First-principles data

With DFT-r2SCAN, we obtain for Hf$_{2}$CoSi$_{2}$ (space group C2/m, #12) an elongation of the equilibrium shape of 1.06, a flatness of the equilibrium shape of 1.05, a share of the equilibrium shape on its main form of face of 19 %, a mean surface energy of the equilibrium shape of 2.23 J/m², a formation energy of a 5 nm particle of -0.571 eV per atom and a sphericity of the equilibrium shape of 0.95.
Calculations on Ca$_{3}$Rh$_{4}$Ga$_{4}$ (space group I$\bar{4}$3m, #217) with DFT-r2SCAN yield an elongation of the equilibrium shape of 1, a flatness of the equilibrium shape of 1, a share of the equilibrium shape on its main form of face of 41 %, a mean surface energy of the equilibrium shape of 1.28 J/m², a formation energy of a 5 nm particle of -0.545 eV per atom and a sphericity of the equilibrium shape of 0.99.
Calculations on SrZn2As2 (space group P-3m1) with r2SCAN+rVV10 yield an elongation of the equilibrium shape of 1.05, a flatness of the equilibrium shape of 1, a share of the equilibrium shape on its main form of face of 87 %, a mean surface energy of the equilibrium shape of 0.58 J/m², a formation energy of a 5 nm particle of -0.698 eV per atom and a sphericity of the equilibrium shape of 0.84.